Computed values

## AuSbF6 [Fm-3m]
r²SCAN results
hull distance: 83 meV atom⁻¹
cohesive energy (E_coh): 3.33 eV per atom
mass per unit volume: 4.31 g cm⁻³
ΔE_f with SOC: -1.904 eV per atom

## RbTl₂Ga₃F₁₂ [R3̄m, rhombohedral]
r²SCAN results
hull distance: 7 meV atom⁻¹
cohesive energy (E_coh): 4.09 eV per atom
mass per unit volume: 5.51 g cm⁻³
ΔE_f with SOC: -2.736 eV per atom

## RbNiPS₄ [I4/mcm, tetragonal]
r²SCAN+rVV10 results
hull distance: 27 meV atom⁻¹
cohesive energy (E_coh): 3.80 eV per atom
mass per unit volume: 2.65 g cm⁻³

## CsMgPuSe₃ [Cmcm, orthorhombic]
r²SCAN+rVV10 results
hull distance: 13 meV atom⁻¹
cohesive energy (E_coh): 4.10 eV per atom
mass per unit volume: 5.50 g cm⁻³
ΔE_f with SOC: -1.680 eV per atom

## Na₃TlPu₂Se₆ [C2/m, monoclinic]
r²SCAN+rVV10 results
hull distance: 25 meV atom⁻¹
cohesive energy (E_coh): 3.84 eV per atom
mass per unit volume: 6.41 g cm⁻³
ΔE_f with SOC: -1.393 eV per atom

## Cs₂Sn₃Br₈ [C2/m, monoclinic]
r²SCAN+rVV10 results
hull distance: 69 meV atom⁻¹
cohesive energy (E_coh): 3.01 eV per atom
mass per unit volume: 4.08 g cm⁻³
ΔE_f with SOC: -1.171 eV per atom

## Mn₂P₃O₁₀ [P1̄, triclinic]
r²SCAN+U results
hull distance: 43 meV atom⁻¹
mass per unit volume: 2.62 g cm⁻³

## Lu2GeBr2 [R-3m]
r²SCAN+rVV10 results
hull distance: 0.0 meV atom⁻¹
cohesive energy (E_coh): 4.82 eV per atom
mass per unit volume: 7.18 g cm⁻³

## CsTl₂PaBr₈ [P2/m, monoclinic]
r²SCAN+rVV10 results
hull distance: 82 meV atom⁻¹
cohesive energy (E_coh): 3.45 eV per atom
mass per unit volume: 5.12 g cm⁻³
ΔE_f with SOC: -1.409 eV per atom

## SrSn₄Se₅ [Immm, orthorhombic]
r²SCAN+rVV10 results
hull distance: 53 meV atom⁻¹
cohesive energy (E_coh): 3.74 eV per atom
mass per unit volume: 5.73 g cm⁻³
ΔE_f with SOC: -0.798 eV per atom

## SrPbAc2O6 [R3]
r²SCAN results
hull distance: 49 meV atom⁻¹
cohesive energy (E_coh): 5.60 eV per atom
mass per unit volume: 8.17 g cm⁻³
ΔE_f with SOC: -2.704 eV per atom

## BaCa2F [Fd-3m]
r²SCAN+rVV10 results
hull distance: 80 meV atom⁻¹
cohesive energy (E_coh): 3.41 eV per atom
mass per unit volume: 2.57 g cm⁻³

## AuP₂O₆ [C2/c, monoclinic]
r²SCAN results
hull distance: 40 meV atom⁻¹
cohesive energy (E_coh): 4.72 eV per atom
mass per unit volume: 4.55 g cm⁻³
ΔE_f with SOC: -1.697 eV per atom

## TlBaSrYCu₂O₇ [Pm, monoclinic]
r²SCAN+U results
hull distance: 0.0 meV atom⁻¹
mass per unit volume: 6.96 g cm⁻³
ΔE_f with SOC: -2.150 eV per atom

## BaPuO4(OH)·H2O [P-1]
r²SCAN+U results
hull distance: 18 meV atom⁻¹
mass per unit volume: 5.60 g cm⁻³

## GdBiTe₃ [R3m, rhombohedral]
r²SCAN+rVV10 results
hull distance: 30 meV atom⁻¹
cohesive energy (E_coh): 3.80 eV per atom
mass per unit volume: 7.13 g cm⁻³
ΔE_f with SOC: -0.888 eV per atom

## CsHf₂Cl₉ [P2/c, monoclinic]
r²SCAN+rVV10 results
hull distance: 0.0 meV atom⁻¹
cohesive energy (E_coh): 4.43 eV per atom
mass per unit volume: 3.95 g cm⁻³
ΔE_f with SOC: -2.262 eV per atom

## Zr₂N₂Se [P3̄m1, trigonal]
r²SCAN results
hull distance: 13 meV atom⁻¹
cohesive energy (E_coh): 6.58 eV per atom
mass per unit volume: 6.26 g cm⁻³

## Bi5Fe2O12 [C2/m]
r²SCAN+U results
hull distance: 56 meV atom⁻¹
mass per unit volume: 8.66 g cm⁻³
ΔE_f with SOC: -1.199 eV per atom

## In₂GeTe₄ [I4̄, tetragonal]
r²SCAN+rVV10 results
hull distance: 111 meV atom⁻¹
cohesive energy (E_coh): 2.98 eV per atom
mass per unit volume: 5.33 g cm⁻³
ΔE_f with SOC: -0.212 eV per atom

## Rb2Ce2ZrSe6 [C2/m]
r²SCAN+rVV10 results
hull distance: 24 meV atom⁻¹
cohesive energy (E_coh): 4.83 eV per atom
mass per unit volume: 4.60 g cm⁻³

## Cs₄Bi₂CuCl₁₂ [C2/m, monoclinic]
r²SCAN+rVV10 results
hull distance: 1 meV atom⁻¹
cohesive energy (E_coh): 3.19 eV per atom
mass per unit volume: 4.14 g cm⁻³
ΔE_f with SOC: -1.670 eV per atom

## LiTi2N3 [Immm]
r²SCAN results
hull distance: 0.0 meV atom⁻¹
cohesive energy (E_coh): 5.83 eV per atom
mass per unit volume: 4.31 g cm⁻³

## ZnMnGa₄Se₈ [P4̄, tetragonal]
r²SCAN+rVV10 results
hull distance: 1 meV atom⁻¹
cohesive energy (E_coh): 3.54 eV per atom
mass per unit volume: 5.06 g cm⁻³